Sr3TaO5 (P-3); r²SCAN; net magnetic moment 0.08 μB per formula unit
Mn4C5 (I4/m); r²SCAN (remark: another spin order may be lower); total magnetic moment per formula unit 7.52 μB
Mg<sub>2</sub>IrH<sub>7</sub> (Fm-3m); PBE; total magnetic moment 0.00 μB per formula unit
Rb2CaBiI (P4/nmm); rev-vdW-DF2; magnetic moment per formula unit 0.00 μB